Calculated properties

PET-MAD-S 1.6 (machine-learned potential) run on rock-salt GaP (Fm-3m) finished: volume of the conventional unit cell = 133.5 Å³, number of atoms in the cell = 8
DFT-r2SCAN run on Mn3CoP4 (Pm) finished: volume of the conventional unit cell (8 atoms) = 96.72 Å³
DFT-r2SCAN run on CsP2N3F2 (P31m, #157) finished: volume of the conventional unit cell = 127.0 Å³, number of formula units Z = 1
SevenNet-0 (machine-learned potential) run on OsAc2LiSe6 (Fm-3m, #225) finished: volume of the conventional unit cell (40 atoms) = 981.1 Å³
DFT-PBEsol run on CoCu2W (R-3m, #166) finished: volume of the conventional unit cell (hexagonal axes) = 150.8 Å³, number of formula units Z = 3
r2SCAN+D3 run on GdBi3O4Cl4 (Pmm2) finished: volume of the conventional unit cell = 220.1 Å³, number of atoms in the cell = 12
EAM (force field) run on Al6Ti (C2/m, #12) finished: volume of the conventional unit cell = 230.2 Å³, number of atoms in the cell = 14, volume per atom = 16.44 Å³
DFT-r2SCAN run on In7PAs4Sb2 (R3m, #160) finished: volume of the conventional unit cell (hexagonal axes, Z = 3) = 1258 Å³
PET-OMat-S (machine-learned potential) run on TiIrSi2 (P21/m) finished: volume of the conventional unit cell = 115.3 Å³, number of atoms in the cell = 8
DFT-r2SCAN run on CuZnTiP3O12 (R3c, #161) finished: volume of the conventional unit cell (hexagonal axes, Z = 6) = 1278 Å³
DFT-r2SCAN run on SiTe (Pnma, #62) finished: volume of the conventional unit cell (8 atoms) = 227.6 Å³
DFT-HSE06 run on InGa4Sb5 (Imm2, #44) finished: volume of the conventional unit cell = 601.7 Å³, number of formula units Z = 2, volume per atom = 30.09 Å³
DFT-r2SCAN run on Nb2HfScC4 (R3m, #160) finished: volume of the conventional unit cell (hexagonal axes, Z = 3) = 284.4 Å³
DFT-r2SCAN run on Co4Hf3Si4 (Immm, #71) finished: volume of the conventional unit cell (Z = 2) = 301.6 Å³, volume per atom = 13.71 Å³
DFT-r2SCAN run on HfPrSbO6 (P312, #149) finished: volume of the conventional unit cell = 128.1 Å³, number of formula units Z = 1, volume per atom = 14.23 Å³
rev-vdW-DF2 run on SnHfSe4 (P-3m1, #164) finished: volume of the conventional unit cell (6 atoms) = 157.8 Å³